First-principles data

| crystal | space group | theory | remark | result |
|---|---|---|---|---|
| CoCu<sub>3</sub> | R-3m | DFT-LDA | - | volume of the unit cell (hexagonal axes, 12 atoms) 127.1 Å³; volume per atom 10.59 Å³ |
| TaNb<sub>5</sub>W<sub>2</sub> | I4/mmm | DFT (PBEsol) | - | conventional cell volume (16 atoms) 272.1 Å³; volume per atom 17.01 Å³ |
| LiSr<sub>4</sub>CeCd<sub>4</sub>As<sub>7</sub> | R3m | DFT (r2SCAN) | - | unit-cell volume (hexagonal axes, 51 atoms) 1336 Å³ |
| Pd<sub>5</sub>Zn | Cmmm | r2SCAN+SOC | - | unit-cell volume 175.5 Å³; number of atoms in the cell 12 |
| Zn<sub>2</sub>PuBr<sub>8</sub> | C2/m | r2SCAN+rVV10 | - | volume of the unit cell 688.6 Å³; number of atoms in the cell 22; volume per atom 31.30 Å³ |
| CuAl | P4/mmm | MACE-MPA-0 (machine-learned potential) | doubtful: it relaxed to a cell whose proportions differ from the given one's by over 8% | unit cell volume 26.88 Å³; number of formula units Z 1 |
| MnP-type CoP | - | DFT (PBEsol) | - | unit cell volume 88.48 Å³; number of formula units Z 4 |
| Sr<sub>2</sub>CuO<sub>2</sub>Br<sub>2</sub> | I4/mmm | PBE+D3(BJ) | - | unit cell volume 270.5 Å³; number of atoms in the cell 14 |
| VP<sub>2</sub>O<sub>6</sub> | I-42d | r2SCAN+U | - | volume of the conventional unit cell 531.0 Å³; number of atoms in the cell 36 |
| SiGe | Pmma | PET-MAD-S 1.6 (machine-learned potential) | - | conventional cell volume 85.58 Å³; number of formula units Z 2; volume per atom 21.40 Å³ |
| Sr4SnSi3N8 | P1 | DFT (r2SCAN) | - | unit cell volume (16 atoms) 239.7 Å³ |
| LaGa<sub>2</sub> | P6/mmm | DFT (r2SCAN) | - | unit cell volume 71.77 Å³; number of formula units Z 1 |